Computed values

Task: estimate the DFT-r2SCAN result for Sc3SnSe2 (Immm).
Answer: unscreened plasma energy of free electrons 3.69 eV, least unscreened plasma energy over polarisations 3.42 eV, lowest plasmon 17.33 eV, sunlight absorbed by an opaque piece 56 %, daylight through a 10 nm film 35 % and width of hyperbolic range 0.00 eV

Task: estimate the DFT-r2SCAN result for Ca1 In1 Y1 Zn1 (No. 216).
Answer: unscreened plasma energy of free electrons 4.00 eV, lowest plasmon 11.95 eV, sunlight absorbed by an opaque piece 41 %, daylight through a 10 nm film 20 % and mean interband ε2 from 800 to 2500 nm 33

Q: What does DFT-r2SCAN give for Al2 Ce1 Mn1 (No. 63)?
A: The unscreened plasma energy of free electrons is 1.54 eV, the least unscreened plasma energy over polarisations is 1.14 eV, the lowest plasmon is 14.44 eV, the sunlight absorbed by an opaque piece is 46 %, the daylight through a 10 nm film is 21 % and the width of hyperbolic range is 0.00 eV.

Task: estimate the DFT-r2SCAN result for Au1 Cu2 Zr2 (No. 127).
Answer: unscreened plasma energy of free electrons 3.61 eV, least unscreened plasma energy over polarisations 2.60 eV, lowest plasmon 14.78 eV, sunlight absorbed by an opaque piece 47 %, daylight through a 10 nm film 29 % and width of hyperbolic range 0.00 eV

Q: What does DFT-r2SCAN give for Cu4 Ho3 Sn4 (No. 12)?
A: The unscreened plasma energy of free electrons is 3.16 eV, the least unscreened plasma energy over polarisations is 2.51 eV, the lowest plasmon is 14.29 eV, the sunlight absorbed by an opaque piece is 49 %, the daylight through a 10 nm film is 23 % and the width of hyperbolic range is 0.00 eV.

Task: estimate the DFT-r2SCAN result for Cu4 Ga3 (No. 148).
Answer: unscreened plasma energy of free electrons 6.69 eV, least unscreened plasma energy over polarisations 6.59 eV, lowest plasmon 14.11 eV, plasmonic quality −ε1/ε2 at 633 nm 0.76, sunlight absorbed by an opaque piece 24 % and daylight through a 10 nm film 15 %

Q: What does DFT-r2SCAN give for Au1 Ga2 Mg1 (No. 63)?
A: The unscreened plasma energy of free electrons is 6.44 eV, the least unscreened plasma energy over polarisations is 5.14 eV, the lowest plasmon is 13.26 eV, the plasmonic quality −ε1/ε2 at 633 nm is 0.21, the sunlight absorbed by an opaque piece is 32 % and the daylight through a 10 nm film is 15 %.

Task: estimate the DFT-r2SCAN result for Al1 Er2 Ni2 (No. 71).
Answer: unscreened plasma energy of free electrons 4.10 eV, least unscreened plasma energy over polarisations 2.80 eV, lowest plasmon 14.73 eV, plasmonic quality −ε1/ε2 at 633 nm 0.13, sunlight absorbed by an opaque piece 39 % and daylight through a 10 nm film 26 %

Task: estimate the DFT-r2SCAN result for Cu1 Ge1 La1 (No. 187).
Answer: unscreened plasma energy of free electrons 2.43 eV, least unscreened plasma energy over polarisations 1.76 eV, lowest plasmon 13.14 eV, sunlight absorbed by an opaque piece 51 %, daylight through a 10 nm film 33 % and width of hyperbolic range 0.00 eV

Task: estimate the DFT-r2SCAN result for SmNiGa2 (Cmmm).
Answer: unscreened plasma energy of free electrons 4.78 eV, least unscreened plasma energy over polarisations 2.43 eV, lowest plasmon 14.09 eV, plasmonic quality −ε1/ε2 at 633 nm 0.27, sunlight absorbed by an opaque piece 43 % and daylight through a 10 nm film 37 %

Q: What does DFT-r2SCAN give for Ag1 In2 Pt9 (No. 123)?
A: The unscreened plasma energy of free electrons is 4.79 eV, the least unscreened plasma energy over polarisations is 4.52 eV, the lowest plasmon is 22.91 eV, the plasmonic quality −ε1/ε2 at 633 nm is 0.40, the sunlight absorbed by an opaque piece is 32 % and the daylight through a 10 nm film is 19 %.

Q: What does DFT-r2SCAN give for Ba1 Ga1 Ge1 Mg2 (No. 107)?
A: The unscreened plasma energy of free electrons is 3.69 eV, the least unscreened plasma energy over polarisations is 2.80 eV, the lowest plasmon is 11.73 eV, the plasmonic quality −ε1/ε2 at 633 nm is 0.02, the sunlight absorbed by an opaque piece is 49 % and the daylight through a 10 nm film is 31 %.

Task: estimate the DFT-r2SCAN result for Co2 In1 Nb1 (No. 123).
Answer: unscreened plasma energy of free electrons 2.51 eV, least unscreened plasma energy over polarisations 1.55 eV, lowest plasmon 14.92 eV, sunlight absorbed by an opaque piece 48 %, daylight through a 10 nm film 18 % and width of hyperbolic range 0.00 eV

Q: What does DFT-r2SCAN give for Mg1 Pd12 Zr3 (No. 123)?
A: The unscreened plasma energy of free electrons is 3.46 eV, the least unscreened plasma energy over polarisations is 2.70 eV, the lowest plasmon is 9.09 eV, the sunlight absorbed by an opaque piece is 44 %, the daylight through a 10 nm film is 9 % and the width of hyperbolic range is 0.00 eV.

Q: What does DFT-r2SCAN give for Co1 Ge4 (No. 152)?
A: The unscreened plasma energy of free electrons is 1.89 eV, the least unscreened plasma energy over polarisations is 1.25 eV, the lowest plasmon is 18.12 eV, the sunlight absorbed by an opaque piece is 39 %, the daylight through a 10 nm film is 9 % and the width of hyperbolic range is 0.00 eV.

Q: What does DFT-r2SCAN give for Mo1 Pt1 Rh2 (No. 38)?
A: The unscreened plasma energy of free electrons is 3.44 eV, the least unscreened plasma energy over polarisations is 3.17 eV, the lowest plasmon is 9.91 eV, the sunlight absorbed by an opaque piece is 33 %, the daylight through a 10 nm film is 7 % and the width of hyperbolic range is 0.00 eV.